HSE12 predicts that TiIr2Al5 (I4/mmm) has a unit cell volume of 236.6 Å³ and a number of formula units Z of 2. revPBE gives HfW2TiO8 (Cmm2) a unit cell volume of 283.3 Å³, a number of formula units Z of 2 and a volume per atom of 11.81 Å³. r2SCAN+D3(BJ) gives Cu3Al2InSe6 (C2) a unit cell volume (Z = 2) of 524.7 Å³. r2SCAN+rVV10 predicts that SrLa2Ga2ZrN6 (Cc) has a unit cell volume of 710.9 Å³ and a number of formula units Z of 4. DFT (PBE) gives Ho6Co2Ga (Immm) a unit cell volume of 853.9 Å³ and a number of formula units Z of 4. DFT (r2SCAN) gives CsNa2AlO3 (C2/m) a unit cell volume of 450.0 Å³, a number of formula units Z of 4 and a volume per atom of 16.07 Å³. DFT (r2SCAN) predicts that Cu2AgSn (P6_3/mmc) has a unit cell volume (Z = 2) of 129.5 Å³. PET-OMat-S (machine-learned potential) predicts that SrCrF6 (P312) has a unit cell volume of 131.0 Å³, a number of formula units Z of 1 and a volume per atom of 16.37 Å³. DFT (r2SCAN) gives SrV3In5 (P-1) a unit cell volume of 1727 Å³ and a number of formula units Z of 8. DFT (PBEsol) gives Sn2Ge4TeS5 (Pm) a unit cell volume of 281.9 Å³ and a number of formula units Z of 1. PET-OMat-S (machine-learned potential) gives NbZrCoSi2 (C2/m) a unit cell volume of 303.6 Å³ and a number of atoms in the cell of 20. DFT (r2SCAN) gives PdAu4Zn (C2/m) a unit cell volume of 197.8 Å³ and a number of formula units Z of 2. PBE+U gives Cs2Ni6O7 (Pnnm) a unit cell volume (Z = 2) of 414.0 Å³. DFT (r2SCAN) gives TiV2Ru5Ge2 (P4/nmm) a unit cell volume of 270.8 Å³, a number of atoms in the cell of 20 and a volume per atom of 13.54 Å³. DFT (r2SCAN) gives YNiC2 (Amm2) a unit cell volume of 96.88 Å³ and a number of atoms in the cell of 8. DFT (PBE) predicts that Cd2HgS2Se (P3m1) has a unit cell volume (12 atoms) of 331.6 Å³. DFT (PBEsol) predicts that BaCdCu2O4 (Cmmm) has a unit cell volume of 250.3 Å³ and a number of atoms in the cell of 16. PET-MAD-S 1.6 (machine-learned potential) predicts that RbKGaF5 (Pmmm) has a unit cell volume (8 atoms) of 141.9 Å³. r2SCAN+rVV10 predicts that CsSnAs (C2/m) has a unit cell volume (Z = 4) of 406.6 Å³. DFT (r2SCAN) predicts that V8Cr2Mn (C2/m) has a unit cell volume of 277.6 Å³, a number of formula units Z of 2 and a volume per atom of 12.62 Å³. DFT (PBE) gives hexagonal nickel(II) telluride a unit cell volume (Z = 2) of 74.40 Å³ and a volume per atom of 18.60 Å³. DFT (PBEsol) predicts that ordered AlP0.75As0.25 (R-3m) has a unit cell volume (hexagonal axes) of 395.5 Å³ and a number of atoms in the cell of 24. PET-OMAD-S (machine-learned potential) predicts that BaCaH2N2 (I41md) has a unit cell volume of 345.6 Å³ and a number of formula units Z of 4. DFT (PBE) gives rutile titanium dioxide a unit cell volume of 63.91 Å³ and a number of formula units Z of 2.